First-principles data

r2SCAN's bands fitted to HSE06's (with spin-orbit coupling) run on tetragonal MgCdTe2 (#115) finished: SOC-included HSE06 gap of the input bands = 2.09 eV
r²SCAN run on GaGeO3 (P-31m) finished: K0 = 137 GPa
r²SCAN run on monoclinic SrPd4P6 (#15) finished: energy above the convex hull = 18 meV atom⁻¹, cohesive energy (E_coh) = 4.17 eV/atom, theoretical density = 6.07 g/cm^3
r2SCAN with HSE06 band edges run on Ba4PtTi2O10 (Cmce), Pt on Ba's site, site 8f at 0 0.23 0.1 finished: no. of unpaired electrons for defect charge +2 = 0.00, no. of unpaired electrons for defect charge +1 = 1, no. of unpaired electrons for defect charge 0 = 0.00, no. of unpaired electrons for defect charge -2 = 0.00
r2SCAN+rVV10 with HSE06 band edges run on tetragonal SrCa2BiN (#123), vanadium at the calcium position (remark: further charges may be stable) finished: charge-state transition level (2+/+) referenced to the VBM = 0.34 eV, charge-state transition level (2+/+) under the CBM = 0.49 eV, charge-state transition level (+/0) referenced to the VBM = 0.58 eV, charge-state transition level (+/0) under the CBM = 0.25 eV
r2SCAN+rVV10 with HSE06 band edges run on tetragonal In3AlSb4 (#121), silicon at the aluminum position finished: charge-state transition level (+/0) referenced to the VBM = 0.83 eV, charge-state transition level (+/0) under the CBM = 0.00 eV
r²SCAN run on tetragonal MgBe4Se5 (#82) finished: high-frequency dielectric constant ε∞ (r2SCAN) = 5.34
r²SCAN run on trigonal Sc3NiPd2 (#164) finished: computed bandgap = 0.00 eV